Computed values

r²SCAN run on kesterite-type SnZnCu2Se4 (110), top layer Se, then CuZn finished: electron work function = 5.5 eV
r²SCAN run on EuMn2GeN [Cmcm] finished: Eu 5d orbital occupancy per atom = 1.7, europium 5d band centre (filled states only, Fermi level at zero) = -3.00 eV, Eu 4f orbital occupancy per atom = 6.7, europium 4f band centre (filled states only, Fermi level at zero) = -0.38 eV, Mn 3d orbital occupancy per atom = 5.5, manganese 3d band centre (filled states only, Fermi level at zero) = -2.85 eV
r²SCAN run on potassium gallium iodide (K3GaI6) [Cmc21, no. 36] finished: formation energy from the elements = -1.2 eV atom⁻¹
r²SCAN + spin-orbit coupling run on C26H18Br2Cl2CuN4O6S2 [P-1, no. 2] finished: Cu orbital moment for magnetization along [0.39 −0.36 1] = 0.017 μB, Cu orbital moment for magnetization along [1 0.79 0] = 0.023 μB
r²SCAN run on silver copper aluminum sulfide (AgCuAl2S4) [I-42m, no. 121] finished: calculated smallest direct gap = 1.82 eV
HSE06 run on indium bismuth sulfide (InBiS2) [C2/m, no. 12], under 2 GPa pressure finished: DOS within ~0.4 eV of E_F = 0.120 states/eV per atom
r²SCAN+SOC run on intermetallic CeHg [Pm-3m, no. 221] finished: total magnetic moment per atom = 0.7 Bohr magnetons per atom
r²SCAN run on magnesium gallium vanadium nitride (Mg2GaVN4) [Pmn21, no. 31] finished: calculated E_g = 2.7 eV
r²SCAN+U run on FeSbO2F2 [C2/c, no. 15], T/K = 300 finished: κ_lat (a axis) = 7.9 W m-1 K-1, b-direction phonon thermal conductivity k_ph = 4.7 W m-1 K-1, LTC along the c-axis = 6.6 W m-1 K-1
WC run on Mg2ScWS3O3 [P1] (remark: doubtful: it includes the strain energy of another functional's geometry) finished: formation energy referenced to the R3 phases of Mg2ScWO6 and Mg2ScWS6 = 83.15 meV atom⁻¹
r²SCAN+rVV10 run on non-crystalline Hf21.3Ti12O66.7 (remark: a learned potential made the glass) finished: κ_min (Cahill-Pohl, 300 K) = 1.0 W m-1 K-1, Cahill minimum lattice thermal conductivity κ_min at high temperature = 1.2 W m-1 K-1, longitudinal sound velocity = 5.17 km/s, S-wave velocity = 2.81 km/s
r²SCAN+rVV10 shifted to the HSE06 gap run on Cs2CuAuI6 [I4/mmm] finished: static index of refraction (electronic only) = 3.08, clamped-ion dielectric permittivity ε(∞) = 9.49, birefringence Δn at long wavelengths = 1.205, refractive-index anisotropy at 589 nm = 0.929, direct absorption onset at α = 1 μm⁻¹ = 1.08 eV
r²SCAN+rVV10 run on cubic CuBr(110)/tetragonal CuInSe2(110) heterojunction (remark: not checked against measurements) finished: valence band discontinuity ΔE_v (positive if higher in CuBr) = 0.17 eV, conduction band discontinuity ΔE_c (positive if higher in CuBr) = 1.03 eV
r²SCAN run on Ti8C2N5 [P41212, no. 92] finished: shear modulus = 174 GPa, E-modulus = 422 GPa
r²SCAN+rVV10 run on tetragonal NbP(101)/orthorhombic BaAg2(011) interface finished: interfacial work of separation = 2.03 J/m², shortest nearest-neighbour distance across the interface = 2.50 angstrom, work function difference (NbP minus BaAg2) = 3.26 eV
MACE-MPA-0 (machine-learned potential) run on TiSi2S6 [P-31m] finished: formation energy from the elements = -0.6 eV atom⁻¹
MACE-MPA-0 (machine-learned potential) run on intermetallic ZrIr [Pmma, no. 51] finished: formation energy from the elements = -0.8 eV atom⁻¹
r²SCAN+rVV10 run on NaIn3I8 [C2/m] finished: main component V_zz of the EFG tensor at Na = -0.27 ×10²¹ V/m², asymmetry parameter η of the Na EFG tensor = 0.45, magnitude of the Na quadrupole coupling constant = 0.678 MHz, highest pure quadrupole resonance frequency of sodium = 0.350 MHz
r²SCAN run on intermetallic Pd6Ag5Bi [Immm, no. 71] finished: optical absorption per unit volume of a small spherical particle in water between 400 and 700 nm = 22 μm²/μm³, optical absorption per unit volume of a small spherical particle in water between 700 and 1350 nm = 4.9 μm²/μm³
r²SCAN + spin-orbit coupling run on C13H10BrF3N2O2 [P-1] finished: spin-splitting energy ΔE (VB) = 0.00 meV, valence-band linear Rashba/Dresselhaus spin-splitting coefficient = 0.00 eV Å, spin splitting of the conduction band = 0.00 meV, spin-splitting strength α in the conduction band = 0.00 eV Å
r²SCAN run on Co2NiPd [P4/nmm] finished: bulk elastic modulus = 202 GPa
r²SCAN run on NbPdSi [Pnma], +1% uniaxial strain along [100] finished: longest Si–neighbour distance in the first coordination sphere = 2.756 angstrom, mean transverse normal strain = -0.322 %
GLLB-SC run on ScInGaAlAs4 [Pm] finished: electron effective mass m* = 0.10 mₑ
r²SCAN run on Ca2BN2F [Pnma], (210) surface, ending in N over F, from the bulk band edges finished: surface EA = 1.1 eV
r²SCAN run on radium yttrium molybdenum oxide (Ra2YMoO6) [Fm-3m, no. 225], (001)-plane biaxial strain: +1.5% finished: softest optical mode frequency at q = 0 (negative if unstable) = 83.19 cm-1
r²SCAN run on intermetallic Pd6Cu2In [C2/m, no. 12] finished: formation energy from the elements = -0.2 eV atom⁻¹
r²SCAN+rVV10 run on C17H14AuClN2 [P-1, no. 2] finished: N 2p orbital occupancy per atom = 2.9, DOS-weighted average of E − E_VBM over occupied N 2p states = -6.28 eV, H 1s orbital occupancy per atom = 0.7, DOS-weighted average of E − E_VBM over occupied H 1s states = -6.06 eV, Au 5d orbital occupancy per atom = 9.5, DOS-weighted average of E − E_VBM over occupied Au 5d states = -2.52 eV
r²SCAN run on magnesium iron boride (MgFe3B4) [Cmcm, no. 63] finished: main component V_zz of the EFG tensor at Mg = 1.32 ×10²¹ V/m², asymmetry parameter η of the Mg EFG tensor = 0.02, magnitude of the Mg quadrupole coupling constant = 6.37 MHz, highest pure quadrupole resonance frequency of magnesium = 1.91 MHz
r²SCAN run on intermetallic W5Mo3 [P4/mmm, no. 123] finished: volumetric mass density = 15.87 g/cm^3, energy relative to competing phases = 4 meV atom⁻¹, cohesive energy (E_coh) = 7.10 eV atom⁻¹, DOS(E_F) = 0.45 per eV per atom
r²SCAN run on intermetallic LaY5Rh6 [Immm, no. 71] finished: formation energy from the elements = -0.8 eV atom⁻¹
r²SCAN run on bismuth rhenium oxide (Bi3ReO8) [I213, no. 199] finished: B/G ratio = 1.89, P-wave velocity V_P = 2.97 km/s, shear-wave speed c_s = 1.66 km/s, average acoustic velocity = 1.84 km/s, T_Debye = 217 K, amorphous limit of the lattice thermal conductivity = 0.55 W m-1 K-1
r²SCAN run on BaAuGa3 [I4mm] (remark: metallic, and in good metals electrons carry most of the heat) finished: electronic heat conductivity λ_e at room temperature by the Wiedemann–Franz–Lorenz law = 32 W m-1 K-1, B/G ratio = 1.97, P-wave velocity V_P = 3.62 km/s, shear-wave speed c_s = 1.99 km/s, average acoustic velocity = 2.22 km/s, T_Debye = 234 K, amorphous limit of the lattice thermal conductivity = 0.53 W m-1 K-1